{"formula": "YZrN2", "sg": "#166", "case": "(10-14) surface plane", "xc": "the study of adsorption in HSE06 (starting from r²SCAN's structures)", "HSE06-calculated hydrogen adsorption energy ΔE_H [eV]": -0.122}
{"formula": "scheelite hafnium germanate", "case": "(001) surface plane", "xc": "the study of adsorption in HSE06 (starting from r²SCAN+rVV10's structures)", "HSE06-calculated hydrogen adsorption energy ΔE_H [eV]": 0.75}